Calculated properties

Formula; Symmetry; System; Theory; Remark; Substitutional energy [eV]
tetragonal MgCo2Sn; P4/mmm; substitutional gallium on the tin site (Ga(Sn)), site fraction 1/8; DFT-r2SCAN; doubtful; -0.87
monoclinic CoGeO3; -; substitutional gallium on the germanium site (Ga(Ge)), site fraction 1/8; r2SCAN+rVV10; -; -0.51
orthorhombic ScFeCo2Sb2; Pmn2_1; substitutional rhodium on the cobalt site (Rh(Co)) (next to 1 Fe, 4 Sb and 3 Sc), site fraction 1/8; r2SCAN+rVV10; doubtful: it includes the strain energy of another functional's geometry; -0.90
ZrS; I41md; Hf substituting for Zr, 1 in 18; DFT-PBEsol; -; 0.33
MgB4; Pnma; Lu substituting for Mg, 1 in 8; DFT-HSE06; -; -0.62
Ta2GaC MAX phase; -; substitutional sulfur on the carbon site (S(C)), site fraction 1/8; MACE-MPA-0 (machine-learned potential); -; 1.19
Rh3Si; I4/mcm; Al substituting for Si, 1 in 8; MS-B86bl; doubtful: it includes the strain energy of another functional's geometry; 0.25
orthorhombic SrAu2Zn2; Cmme; substitutional silver on the zinc site (Ag(Zn)) (4-fold site), site fraction 1/12; MACE-MPA-0 (machine-learned potential); -; 0.31
tetragonal TiCoNi6; P4/mmm; substitutional copper on the nickel site (Cu(Ni)) (site 2 of 2), site fraction 1/24; PET-OMat-S (machine-learned potential); -; 0.30
NpCu2Ge2; I4/mmm; Ag substituting for Cu, 1 in 10; DFT (LDA); doubtful: it includes the strain energy of another functional's geometry; 0.60
Au7AgIn2Sb2; C2/m; Bi substituting for Sb, 1 in 4; GAM; doubtful: it includes the strain energy of another functional's geometry; -0.01
tetragonal IrRhCoAl3; P4mm; substitutional silver on the iridium site (Ag(Ir)), site fraction 1/4; PET-OMat-S (machine-learned potential); -; 2.28
monoclinic Mg3Nb2O8; C2/m; substitutional chlorine on the oxygen site (Cl(O)) (next to 1 Nb), site fraction 1/16; vdW-DF-cx; doubtful: it includes the strain energy of another functional's geometry; 3.16
orthorhombic Mo3ReS4Se4; Imm2; substitutional tungsten on the molybdenum site (W(Mo)) (next to 4 S and 2 Se), site fraction 1/6; DFT (LDA); doubtful: it includes the strain energy of another functional's geometry; 0.35
monoclinic Y4CSeS2; P2/m; substitutional boron on the sulfur site (B(S)) (site 2 of 2), site fraction 1/8; PET-MAD-S 1.6 (machine-learned potential); -; 5.28
tetragonal CaLaBi6; P4/mmm; substitutional indium on the bismuth site (In(Bi)) (next to 8 Bi and 4 Ca), site fraction 1/24; DFT-PBEsol; doubtful; 0.04
trigonal Hf2VCN2; P3m1; substitutional titanium on the hafnium site (Ti(Hf)) (next to 6 N), site fraction 1/8; DFT-HSE06; doubtful: it includes the strain energy of another functional's geometry; -0.22
α-La2W2O9; -; substitutional cadmium on the lanthanum site (Cd(La)) (site 2 of 2), site fraction 1/4; DFT-r2SCAN; -; 9.18
orthorhombic CaMg2MnSe4; Fmmm; substitutional arsenic on the selenium site (As(Se)) (next to 1 Ca, 4 Mg and 1 Mn), site fraction 1/16; DFT (LDA); doubtful: it includes the strain energy of another functional's geometry; 1.88
rhombohedral GeBi2Te4; R-3m; substitutional beryllium on the germanium site (Be(Ge)), site fraction 1/4; r2SCAN+rVV10; -; 0.12
In3BN4; P-43m; Ge substituting for B, 1 in 8; DFT (LDA); doubtful: it includes the strain energy of another functional's geometry; 0.43
monoclinic Mg2Pb5S5Se2; Cm; substitutional tellurium on the sulfur site (Te(S)) (site 5 of 5), site fraction 1/15; DFT-PBEsol; -; 0.86
cubic TiMnFe4; F-43m; substitutional scandium on the titanium site (Sc(Ti)), site fraction 1/4; DFT-r2SCAN; doubtful; 0.71
rhombohedral Mo2Cr3Fe; R-3m; substitutional lead on the molybdenum site (Pb(Mo)), site fraction 1/8; DFT (LDA); doubtful: it includes the strain energy of another functional's geometry; 2.12